Computed values

When α-AgGaO2 (R-3m) is calculated with r²SCAN, the cell volume V (hexagonal axes, 12 atoms) is 144.2 Å³.

When triclinic C₂H₈ClNOSi (P-1) is calculated with HSE06+D3(BJ), the cell volume V (28 atoms) is 301.2 Å³.

We ran r²SCAN on tetragonal UPd₂Ge₂ (uranium palladium germanide) (I4/mmm) and found that its cell volume V is 185.2 Å³ and its number of atoms in the cell is 10.

We ran PET-OMat-S (machine-learned potential) on cubic CrSi₂ (chromium silicide) (Fm-3m) and found that its cell volume V (12 atoms) is 178.5 Å³.

When VNbO4 (Cmmm) is calculated with PBE, the cell volume V is 133.7 Å³ and the number of atoms in the cell is 12.

We ran r²SCAN on monoclinic Fe₂O₃ (iron oxide) (C2) and found that its cell volume V (Z = 8) is 429.6 Å³.

When hexagonal TiO₂ (titanium oxide) (P6₃/mmc) is calculated with r²SCAN, the cell volume V is 292.2 Å³, the number of formula units Z is 4 and the volume per atom is 24.35 Å³.

We ran r²SCAN on rhombohedral Cr₄Co₈Al₃Ge (chromium cobalt aluminum germanide) (R-3m) and found that its cell volume V (hexagonal axes) is 546.7 Å³, its number of formula units Z is 3 and its volume per atom is 11.39 Å³.